Computed values

As measured, Mg2P2O7 (monoclinic, P21/c) has a density of 3.058 g/cm³. According to r2SCAN+rVV10, β-Mg2P2O7 (C2/m) has a ρ of 3.18 g/cm3, an energy above the convex hull of competing phases of -24 meV/atom and an atomization energy per atom of 5.60 eV atom⁻¹.